[DFT-PBEsol] orthorhombic ZrTi2N in Cmmm: unit cell volume = 117.8 Å³, number of atoms in the cell = 8
[DFT-PBEsol] alpha-Si3N4 in P31c: unit cell volume (28 atoms) = 297.3 Å³
[SevenNet-0 (machine-learned potential)] hexagonal Hf3Rh2CoAl3 in P-62m (remark: doubtful: it relaxed to a cell whose proportions differ from the given one's by over 8%): unit cell volume = 147.4 Å³, number of atoms in the cell = 9, volume per atom = 16.38 Å³
[PET-OMat-S (machine-learned potential)] tetragonal ordered W2.5Mo0.5Al in P-4m2: unit cell volume = 124.7 Å³, number of atoms in the cell = 8
[DFT-PBEsol] Sn2Si3 in C2/m: unit cell volume = 501.7 Å³, number of formula units Z = 4
[BLYP] LaAu2Ge2 in I4/mmm: unit cell volume (Z = 2) = 231.8 Å³, volume per atom = 23.18 Å³
[DFT-r2SCAN] tetragonal Cs2KGdF6 in I4/m: unit cell volume (Z = 2) = 428.6 Å³
[r²SCAN+D3(BJ)-ATM] rhombohedral Al4NP3 in R3m: unit cell volume (hexagonal axes) = 424.3 Å³, number of atoms in the cell = 24, volume per atom = 17.68 Å³
[DFT-r2SCAN] monoclinic Ba5Ag2Au5 in C2/m: unit cell volume = 752.6 Å³, number of atoms in the cell = 24
[DFT-PBE] antifluorite Li2O: unit cell volume (Z = 4) = 99.00 Å³
[DFT-PBE] tetragonal TiSiSb in P4/nmm: unit cell volume = 108.8 Å³, number of atoms in the cell = 6, volume per atom = 18.13 Å³
[r²SCAN+U] monoclinic Mn3Al2O8 in C2/m: unit cell volume (Z = 2) = 266.0 Å³
[PET-OMAD-S (machine-learned potential)] rock-salt LaTe: unit cell volume = 260.8 Å³, number of atoms in the cell = 8
[r²SCAN+SOC] BaAg2SiS2Te2 in C2: unit cell volume (16 atoms) = 443.4 Å³
[DFT-PBEsol] LuBiH2O2S2 in Pm: unit cell volume = 124.5 Å³, number of formula units Z = 1, volume per atom = 15.57 Å³
[DFT-PBE] cubic Cu3AgBr4 in P-43m: unit cell volume (Z = 1) = 203.9 Å³
[DFT-PBEsol] tetragonal Ti3O5F in P4/mmm: unit cell volume (9 atoms) = 93.24 Å³, volume per atom = 10.36 Å³
[MACE-MPA-0 (machine-learned potential)] InGaAlSb3 in Imm2: unit cell volume (12 atoms) = 381.4 Å³
[DFT-PBE] monoclinic NiWO4 in P2/c: unit cell volume (12 atoms) = 130.9 Å³
[PET-OMAD-S (machine-learned potential)] Al3AsSb2 in I-4m2: unit cell volume (Z = 2) = 323.3 Å³
[DFT-r2SCAN] rhombohedral V4Mn3 in R-3m: unit cell volume (hexagonal axes, Z = 3) = 249.5 Å³, volume per atom = 11.88 Å³
[DFT-r2SCAN] anti-cotunnite Mg2Sn: unit cell volume = 285.1 Å³, number of formula units Z = 4
[r²SCAN+rVV10] GaBNAs in P-6m2: unit cell volume = 64.38 Å³, number of formula units Z = 1, volume per atom = 16.10 Å³
[PET-OMat-S (machine-learned potential)] monoclinic CuGe2Sb3 in Cm: unit cell volume (Z = 2) = 345.8 Å³, volume per atom = 28.82 Å³
[DFT-PBEsol] cristobalite-type BAsO4 in I-4: unit cell volume = 139.3 Å³, number of atoms in the cell = 12
[SevenNet-l3i5 (machine-learned potential)] paraelectric LiNbO3: unit cell volume (hexagonal axes, 30 atoms) = 334.4 Å³
[MACE-MPA-0 (machine-learned potential)] trigonal TaWN2 in P3m1: unit cell volume = 48.78 Å³, number of formula units Z = 1
[DFT-r2SCAN] GeNb3S6 in P63/mcm: unit cell volume = 396.4 Å³, number of atoms in the cell = 20
[DFT-PBE] cubic NbWMo2 in Fm-3m: unit cell volume = 260.9 Å³, number of atoms in the cell = 16
[DFT-PBEsol] KNCO in R3m: unit cell volume (hexagonal axes) = 237.0 Å³, number of formula units Z = 3
[DFT-r2SCAN] C15 CaAl2 in Fd-3m: unit cell volume = 508.2 Å³, number of formula units Z = 8
[DFT-PBEsol] hexagonal BaHgPb in P6_3/mmc: unit cell volume (Z = 2) = 201.4 Å³, volume per atom = 33.57 Å³